Calculated properties

Q: What does rev-vdW-DF2 give for RbTaCl6 (#15)?
A: The hydrolysis reaction energy ΔE for HCl generation is -0.29 eV per H₂O.